{"compound": "Mg2Ni", "space_group": "No. 140", "method": "DFT-r2SCAN", "volume of the conventional unit cell (12 atoms) [Å³]": 200.6}
{"compound": "alpha-PbO2-type germanium oxide", "space_group": "No. 60", "method": "DFT-PBE", "volume of the conventional unit cell (Z = 4) [Å³]": 114.1, "volume per atom [Å³]": 9.510}
{"compound": "MgHg2SeTe2", "space_group": "No. 8", "method": "DFT-PBEsol", "volume of the conventional unit cell (12 atoms) [Å³]": 383.5, "volume per atom [Å³]": 31.96}
{"compound": "TiSn(BO3)2", "space_group": "R-3", "method": "DFT-HSE06", "volume of the conventional unit cell (hexagonal axes) [Å³]": 335.4, "number of atoms in the cell": 30, "volume per atom [Å³]": 11.18}
{"compound": "Pb5C3Ge2", "space_group": "No. 119", "method": "WC", "volume of the conventional unit cell [Å³]": 481.4, "number of formula units Z": 2, "volume per atom [Å³]": 24.07}
{"compound": "GaAl3P2As2", "space_group": "No. 38", "method": "AM05", "volume of the conventional unit cell (16 atoms) [Å³]": 349.8}
{"compound": "Ag2Ga2SeSTe2", "space_group": "No. 5", "method": "DFT (LDA)", "volume of the conventional unit cell (16 atoms) [Å³]": 399.4}
{"compound": "TlInPb2I6", "space_group": "No. 38", "method": "DFT-r2SCAN", "volume of the conventional unit cell [Å³]": 840.9, "number of formula units Z": 2, "volume per atom [Å³]": 42.04}
{"compound": "TiNb2N3", "space_group": "No. 63", "method": "DFT-r2SCAN", "volume of the conventional unit cell (Z = 4) [Å³]": 246.8, "volume per atom [Å³]": 10.29}
{"compound": "BaAlSi", "space_group": "No. 187", "method": "rev-vdW-DF2", "volume of the conventional unit cell [Å³]": 82.02, "number of atoms in the cell": 3}
{"compound": "barium metaantimonate (BaSb2O6)", "space_group": "No. 162", "method": "DFT-PBEsol", "volume of the conventional unit cell [Å³]": 141.7, "number of atoms in the cell": 9}
{"compound": "Zr2In3Al3", "space_group": "No. 115", "method": "DFT-PBE", "volume of the conventional unit cell [Å³]": 159.9, "number of atoms in the cell": 8}